Calculated properties

* RhPd8Au2 (C2/m): r²SCAN Rh 4d partial density of states at the Fermi level per eV per Rh atom 1.78, Pd 4d partial density of states at the Fermi level per eV per Pd atom 1.00, Au 5d partial density of states at the Fermi level per eV per Au atom 0.33
* RbKAu4As2 (I-4): r2SCAN+rVV10 zz component of the Rb electric-field-gradient tensor in its principal axis system 3.71 ×10²¹ V/m², η of the EFG at Rb 0.00, magnitude of CQ(Rb) 12.0 MHz, highest-frequency Rb NQR line 5.98 MHz, zz component of the K electric-field-gradient tensor in its principal axis system 1.30 ×10²¹ V/m², η of the EFG at K 0.00
* vacancy-ordered double perovskite PdRb₂Br₆: r2SCAN+rVV10 number of electrons in occupied 4p states per Rb atom 6.0, occupied Rb 4p band center relative to the valence band maximum -9.21 eV, number of electrons in occupied 4d states per Pd atom 8.5, occupied Pd 4d band center relative to the valence band maximum -3.56 eV, number of electrons in occupied 4p states per Br atom 5.4, occupied Br 4p band center relative to the valence band maximum -1.58 eV
* FeScSi (Pnma), (001) surface, Sc-terminated, with Si beneath: r²SCAN surface energy σ 2.05 J/m²